Q: What does HSE06 give for TaNb6Zn (space group Pm-3, No. 200)?
A: The density of states within about 0.2 eV of the Fermi level is 0.845 states/eV per atom.

Q: What does HSE06 give for Ga2AlBSb4 (space group P3m1, No. 156)?
A: The density of states within about 0.2 eV of the Fermi level is 0.022 states/eV per atom, the shear modulus (Hill average) is 38.66 GPa, the Young's modulus (Hill average) is 95.75 GPa, the elastic constant C11 is 112.0 GPa, the elastic constant C12 is 34.73 GPa and the elastic constant C13 is 27.02 GPa.

Q: What does r2SCAN give for Ta5Fe (space group P4/mmm, No. 123) (-2.4% biaxial strain in the (100) plane)?
A: The density of states within about 0.2 eV of the Fermi level is 0.899 states/eV per atom, the spin polarisation near the Fermi level is 6.11 %, the largest spin moment on one atom is 1.675 μB, the energy relative to the unstrained cell is 15.66 meV/atom and the mean in-plane stress, positive in tension is -6.025 GPa.

Task: estimate the LAK result for LiRh2Al (space group Fm-3m) (on the lattice of MnRh2Al).
Answer: density of states within about 0.2 eV of the Fermi level 0.562 states/eV per atom and mean Fermi velocity 6.492 10⁵ m/s